Simulation summary

r²SCAN predicts that HoSeF (space group #62) (temperature: 600 K) has a median mean free path of heat carriers of 12 nm, a median group velocity vg of the heat carriers of 2.0 km/s and a median phonon lifetime (heat-carrying modes) of 5.7 ps.

r²SCAN gives LiCaVO₄ (space group #63) (temperature: 300 K) a median mean free path of heat carriers of 21 nm, a median group velocity vg of the heat carriers of 3.3 km/s and a median phonon lifetime (heat-carrying modes) of 5.6 ps.

r²SCAN predicts that Y2Si3O3N4 (space group P-421m) (at 600 K) has a median mean free path of heat carriers of 8.8 nm, a median group velocity vg of the heat carriers of 4.1 km/s and a median phonon lifetime (heat-carrying modes) of 2.4 ps.

r2SCAN+U gives Li3FeF6 (space group Pna21) (at 300 K) a median mean free path of heat carriers of 8.9 nm, a median group velocity vg of the heat carriers of 2.8 km/s and a median phonon lifetime (heat-carrying modes) of 2.9 ps.

r2SCAN+U predicts that Li₂CoW₂O₈ (space group #2) (temperature: 300 K) has a median mean free path of heat carriers of 26 nm, a median group velocity vg of the heat carriers of 2.8 km/s and a median phonon lifetime (heat-carrying modes) of 8.8 ps.

r2SCAN+U predicts that Mg₂NiO₄ (space group #74) (temperature: 600 K) has a median mean free path of heat carriers of 35 nm, a median group velocity vg of the heat carriers of 4.6 km/s and a median phonon lifetime (heat-carrying modes) of 7.1 ps.

r2SCAN+rVV10 predicts that Zn2TeSe (space group Cm) (at 300 K) has a median mean free path of heat carriers of 110 nm, a median group velocity vg of the heat carriers of 2.1 km/s and a median phonon lifetime (heat-carrying modes) of 52 ps.

r2SCAN+rVV10 predicts that tricalcium diphosphide (space group #12) (temperature: 300 K) has a median mean free path of heat carriers of 30 nm, a median group velocity vg of the heat carriers of 3.4 km/s and a median phonon lifetime (heat-carrying modes) of 7.9 ps.

r2SCAN+U gives spinel cobalt ferrite (space group #227) (temperature: 600 K) a median mean free path of heat carriers of 67 nm, a median group velocity vg of the heat carriers of 3.6 km/s and a median phonon lifetime (heat-carrying modes) of 17 ps.

r2SCAN+rVV10 gives GaGeSe (space group #166) (temperature: 300 K) a median mean free path of heat carriers of 94 nm, a median group velocity vg of the heat carriers of 2.0 km/s and a median phonon lifetime (heat-carrying modes) of 44 ps.

r2SCAN+rVV10 predicts that InSiS3 (space group P-31m) (at 300 K) has a median mean free path of heat carriers of 91 nm, a median group velocity vg of the heat carriers of 3.1 km/s and a median phonon lifetime (heat-carrying modes) of 27 ps.

r²SCAN gives tetragonal lanthanum orthovanadate (space group #141) (temperature: 600 K) a median mean free path of heat carriers of 16 nm, a median group velocity vg of the heat carriers of 3.4 km/s and a median phonon lifetime (heat-carrying modes) of 4.5 ps.

r²SCAN gives AgMg₃(CO₃)₄ (space group #5) (temperature: 300 K) a median mean free path of heat carriers of 17 nm, a median group velocity vg of the heat carriers of 3.1 km/s and a median phonon lifetime (heat-carrying modes) of 5.5 ps.

r²SCAN gives NiGaV₃Se₈ (space group #160) (temperature: 300 K) a median mean free path of heat carriers of 49 nm, a median group velocity vg of the heat carriers of 2.3 km/s and a median phonon lifetime (heat-carrying modes) of 18 ps.

r²SCAN gives L10 MnIr (space group P4/mmm) (at 600 K) a median mean free path of heat carriers of 23 nm, a median group velocity vg of the heat carriers of 2.4 km/s and a median phonon lifetime (heat-carrying modes) of 8.4 ps.

r²SCAN gives NaCa₃RuO₆ (space group #167) (temperature: 300 K) a median mean free path of heat carriers of 23 nm, a median group velocity vg of the heat carriers of 3.6 km/s and a median phonon lifetime (heat-carrying modes) of 4.9 ps.

r2SCAN+rVV10 gives CdBeTe₂ (space group #8) (temperature: 600 K) a median mean free path of heat carriers of 46 nm, a median group velocity vg of the heat carriers of 1.8 km/s and a median phonon lifetime (heat-carrying modes) of 26 ps.

r2SCAN+rVV10 predicts that Ca₃TeSe₂ (space group #164) (temperature: 300 K) has a median mean free path of heat carriers of 33 nm, a median group velocity vg of the heat carriers of 2.2 km/s and a median phonon lifetime (heat-carrying modes) of 14 ps.

r2SCAN+U predicts that cobalt orthogermanate (space group #166) (temperature: 600 K) has a median mean free path of heat carriers of 41 nm, a median group velocity vg of the heat carriers of 3.6 km/s and a median phonon lifetime (heat-carrying modes) of 9.3 ps.

r²SCAN gives 1111-type CaFeAsF (temperature: 300 K) a median mean free path of heat carriers of 19 nm, a median group velocity vg of the heat carriers of 2.3 km/s and a median phonon lifetime (heat-carrying modes) of 9.0 ps.

r2SCAN+U gives MgMn₂F₆ (space group #148) (temperature: 300 K) a median mean free path of heat carriers of 14 nm, a median group velocity vg of the heat carriers of 2.4 km/s and a median phonon lifetime (heat-carrying modes) of 5.5 ps.

r2SCAN+U gives manganese(II) aluminate (space group #74) (temperature: 300 K) a median mean free path of heat carriers of 76 nm, a median group velocity vg of the heat carriers of 4.6 km/s and a median phonon lifetime (heat-carrying modes) of 14 ps.

r²SCAN gives Mg3PtO2(BO3)2 (space group C2/m) (at 600 K) a median mean free path of heat carriers of 23 nm, a median group velocity vg of the heat carriers of 3.7 km/s and a median phonon lifetime (heat-carrying modes) of 6.4 ps.

r²SCAN gives PtVO₄ (space group #109) (temperature: 300 K) a median mean free path of heat carriers of 82 nm, a median group velocity vg of the heat carriers of 3.6 km/s and a median phonon lifetime (heat-carrying modes) of 18 ps.

r²SCAN gives CaPtO₃ (space group #62) (temperature: 300 K) a median mean free path of heat carriers of 27 nm, a median group velocity vg of the heat carriers of 3.1 km/s and a median phonon lifetime (heat-carrying modes) of 6.7 ps.

r²SCAN predicts that Li2ZnW2O8 (space group P-1) (at 300 K) has a median mean free path of heat carriers of 16 nm, a median group velocity vg of the heat carriers of 2.7 km/s and a median phonon lifetime (heat-carrying modes) of 5.9 ps.

r2SCAN+rVV10 predicts that Zn2SnTe4 (space group P-42m) (at 600 K) has a median mean free path of heat carriers of 31 nm, a median group velocity vg of the heat carriers of 1.6 km/s and a median phonon lifetime (heat-carrying modes) of 17 ps.

r²SCAN predicts that AgAlGeO4 (space group I-4) (at 600 K) has a median mean free path of heat carriers of 3.9 nm, a median group velocity vg of the heat carriers of 2.1 km/s and a median phonon lifetime (heat-carrying modes) of 2.2 ps.

r²SCAN gives La₂OS₂ (space group #36) (temperature: 300 K) a median mean free path of heat carriers of 23 nm, a median group velocity vg of the heat carriers of 2.4 km/s and a median phonon lifetime (heat-carrying modes) of 8.3 ps.

r²SCAN predicts that Mn₂ZrS₄ (space group #91) (temperature: 300 K) has a median mean free path of heat carriers of 92 nm, a median group velocity vg of the heat carriers of 2.7 km/s and a median phonon lifetime (heat-carrying modes) of 25 ps.

r2SCAN+rVV10 predicts that Cu₂HgSiTe₃S (space group #8) (temperature: 300 K) has a median mean free path of heat carriers of 22 nm, a median group velocity vg of the heat carriers of 1.6 km/s and a median phonon lifetime (heat-carrying modes) of 14 ps.

r²SCAN gives SrPd(PO₄)₂ (space group #15) (temperature: 300 K) a median mean free path of heat carriers of 25 nm, a median group velocity vg of the heat carriers of 2.9 km/s and a median phonon lifetime (heat-carrying modes) of 7.2 ps.